lutetium orthoniobate (LuNbO₄) (No. 13), evaluated at temperature T = 600 K | r2SCAN | a-axis phonon thermal conductivity κph 3.2 W/(m·K) | κL,b 2.6 W/(m·K) | c-axis phonon thermal conductivity kph 3.5 W/(m·K)
Ta8B11 (Imm2) | r2SCAN | bulk modulus B 303 GPa
Sc₇Ga₂Te₂ (No. 44) | r2SCAN | cell volume per atom 22.8 A^3/atom
CuAsO₂ (No. 2) | r2SCAN+rVV10 | exfoliation energy (E_exf) 24.0 meV/Å² | per-atom exfoliation energy 89 meV per atom | single-layer ionisation potential 4.54 eV | χ (monolayer) 2.34 eV
bilayer with GaS on top of BiITe | HSE06 with r2SCAN's spin-orbit shift | calculated band gap of the bottom layer 1.17 eV | calculated band gap of the top layer 3.30 eV
Sn₃SiO₅ (No. 4) | r2SCAN+rVV10 | density ρ 5.32 g/cc | formation energy with respect to competing phases 127 meV per atom | cohesive energy 5.14 eV/atom
CsCaMnBr₅ (No. 15) | r2SCAN+U+rVV10 | calculated smallest direct band-gap energy Eg,dir 4.61 eV
Mo3Co2NiSi3 (P3m1), -1% uniaxial strain along [1-100] | HSE06 | calculated energy gap 0.00 eV